Computed values

r²SCAN predicts that CdGa4P4Se in R3m (-1% uniaxial strain along [0001]) has an average lateral strain of 0.215 %.

r²SCAN gives Ac2GaAlO6 in Fm-3m an electron occupation of the 6d subshell per actinium atom of 1.0, a DOS-weighted average of E − E_VBM over occupied Ac 6d states of -2.34 eV, an electron occupation of the 5f subshell per actinium atom of 0.4, a DOS-weighted average of E − E_VBM over occupied Ac 5f states of -2.07 eV, an electron occupation of the 2p subshell per oxygen atom of 4.9 and a DOS-weighted average of E − E_VBM over occupied O 2p states of -1.87 eV.

r²SCAN gives stronalsite (Na2SrAl4Si4O16) a CBM effective mass of 0.49 mₑ.

SG4 predicts that Zr3Ga4 in Immm has a volume per atom of 18.2 Å3/atom.

r²SCAN with spin–orbit coupling gives electrons in AgTaS3 in Cmcm (remark: The undoped crystal's own electrons and holes change the coefficient by 10 μV/K or more up to 10¹⁹ per cm³ at 300 K, up to 10²⁰ at 600 K and up to 10²⁰ at 900 K, and the second set's often at heavier doping and lower temperature too. Those values, of which some even have their sign reversed, hang on the gap, and on giving electrons and holes the same relaxation time. r2SCAN usually makes a gap too narrow. HSE06 gives these bands a gap of 0.41 eV) a Seebeck coefficient (1e+18 cm⁻³ doping, 900 K) of 25 μV/K, a Seebeck coefficient (1e+19 cm⁻³ doping, 900 K) of 9 μV/K, a Seebeck coefficient (1e+20 cm⁻³ doping, 900 K) of -105 μV/K and a Seebeck coefficient (1e+21 cm⁻³ doping, 900 K) of -78 μV/K.

r²SCAN+rVV10 predicts that amorphous 78.8ZnO-21.2In2O3 (mol%) (remark: a learned potential made the glass) has a volumetric mass density of 6.178 g cm⁻³, an E-modulus of 96.169 GPa, an average number of nearest neighbors per cation of 4.629, an average bond length of 2.055 angstrom and a formation energy of -1.628 eV atom⁻¹.

PBEsol gives neutral V_{N} in rocksalt ScN (32-site supercell) a mean radial shift ⟨Δr⟩ of the defect's first neighbours (negative if inward) of 0.073 angstrom and a largest displacement of a host atom of 0.073 angstrom.

r²SCAN+rVV10 with HSE06 band edges gives a tetragonal barium peroxide (001)/cubic indium phosphide (100) stack a valence band offset E_v(BaO2) − E_v(InP) of -1.34 eV and a conduction band offset E_c(BaO2) − E_c(InP) of 1.14 eV.